DFT results

Q: What does r²SCAN give for ZnNd2BaS5 [I4/mcm, tetragonal] (T = 300 K)?
A: The 50% thermal conductivity accumulation frequency at 100 nm grain size is 48 cm⁻¹ and the 90% thermal conductivity accumulation frequency at 100 nm grain size is 146 cm⁻¹.

Task: estimate the r²SCAN result for Au2Ag3Rb(21-31) surface [P6/mmm, hexagonal].
Answer: E_surf 0.66 J m⁻²

Task: estimate the LDA result for Ca2TeF2 [I4/mmm, tetragonal] (remark: doubtful: it includes the strain energy of another functional's geometry).
Answer: E_form -3.16 eV atom⁻¹

Q: What does r²SCAN+rVV10 shifted to the HSE06 gap give for Li2CuTaSe4 [P-42m]?
A: The refractive index in the long-wavelength limit is 2.21, the electronic dielectric constant is 4.90, the refractive index at 589 nm is 2.35, the zero-frequency electronic birefringence Δn(0) is 0.153, the birefringence Δn at 589 nm is 0.191 and the Abbe number (νd) is 11.

Task: estimate the r²SCAN result for RuV2Si [F-43m, cubic].
Answer: highest magnetic moment on any atom 1.79 μ_B, spontaneous magnetization 0.44 T, abs((N_↑ − N_↓)/(N_↑ + N_↓)) at EF 89 % and energy change from FM to the most stable non-FM ordering 50 meV per magnetic atom

Q: What does HSE06 give for a native S interstitial (S_i) in zinc sulfide (ZnS) [P3m1, trigonal]?
A: The transition level ε(2+/+) measured from the VBM is 0.28 eV, the transition level ε(2+/+) measured down from the CBM is 3.10 eV, the transition level ε(+/0) measured from the VBM is 0.57 eV, the transition level ε(+/0) measured down from the CBM is 2.81 eV, the transition level ε(0/2-) measured from the VBM is 3.12 eV and the transition level ε(0/2-) measured down from the CBM is 0.26 eV.

Task: estimate the r²SCAN+rVV10 result for the 119Sn Mössbauer effect in SnPaNa2Te4 [P2/m, monoclinic].
Answer: chemical isomer shift of tin relative to SnO2 or CaSnO3 3.70 mm/s, Sn Mössbauer ΔEQ -0.22 mm/s, Sn-site Vzz 2.63 ×10²¹ V/m² and tin electric field gradient (EFG) asymmetry parameter 0.04

Q: What does r²SCAN give for Ti4N3 [Cmmm]?
A: The Ti root mean square displacement (1D RMSD) at 0 K is 0.038 Å and the N root mean square displacement (1D RMSD) at 0 K is 0.049 Å.

Q: What does HSE06 give for a native K interstitial (K_i) in KRbS [Pnma, orthorhombic]?
A: The transition level ε(+/0) measured from the VBM is 3.33 eV and the transition level ε(+/0) measured down from the CBM is 0.07 eV.

Task: estimate the r²SCAN with spin–orbit coupling result for holes in AgP3Se6 [C2] (remark: The undoped crystal's own electrons and holes change the coefficient by 10 μV/K or more up to 10¹⁸ per cm³ at 900 K, and the second set's often at heavier doping and lower temperature too. Those values hang on the gap, and on giving electrons and holes the same relaxation time. r2SCAN usually makes a gap too narrow. HSE06 gives these bands a gap of 1.38 eV).
Answer: Seebeck coefficient at 300 K and a carrier concentration of 1e+18 cm⁻³ 459 μV K⁻¹, Seebeck coefficient at 300 K and a carrier concentration of 1e+19 cm⁻³ 266 μV K⁻¹, Seebeck coefficient at 300 K and a carrier concentration of 1e+20 cm⁻³ 110 μV K⁻¹ and Seebeck coefficient at 300 K and a carrier concentration of 1e+21 cm⁻³ 51 μV K⁻¹

Q: What does r²SCAN give for Fe2Ca2Ge2C [C2/m, monoclinic]?
A: The first-neighbor distance r(Fe–C) is 1.79 Å, the first-neighbor distance r(Fe–Ge) is 2.42 Å and the first-neighbor distance r(Ca–C) is 2.65 Å.

Task: estimate the r²SCAN result for La3CrWO6S3 [P63/m].
Answer: vibrational free energy at 50 K 55 meV per atom, vibrational free energy at 100 K 52 meV per atom, vibrational free energy at 200 K 41 meV per atom, vibrational free energy at 298 K 20 meV per atom, vibrational free energy at 600 K -80 meV per atom and vibrational free energy at 1000 K -270 meV per atom